First-principles data

According to r²SCAN+rVV10, Hf2CCl2 (P-3m1, #164) has an energy above hull of 0.0 meV/atom, a cohesive energy of 6.47 eV/atom, a states at Fermi level of 0.22 per eV per atom, an unenhanced Sommerfeld coefficient of 2.55 mJ/(mol K²), a density of 8.25 g/cm³ and a formation energy with spin-orbit coupling of -1.726 eV/atom.
According to r²SCAN+U, CaCoSi4O10 (Ccce) has a vibrational entropy (50 K) of 21 J/(mol K), a vibrational entropy (100 K) of 70 J/(mol K), a vibrational entropy (200 K) of 173 J/(mol K), a vibrational entropy (298 K) of 266 J/(mol K), a vibrational entropy (600 K) of 478 J/(mol K) and a vibrational entropy (1000 K) of 662 J/(mol K).